Computed values

ensemble Monte Carlo (on r2SCAN's valleys corrected by HSE06) predicts that orthorhombic SnHfO4 in Pmma, orthorhombic (bands: hse06, direction: fastest, kelvin: 300, field: 300, length: 50) has an average electron velocity over the first 50 nm at 300 kV/cm of 1.59 10⁷ cm/s and a MC-simulated electron mobility μ_n along the applied field of 190 cm²/Vs.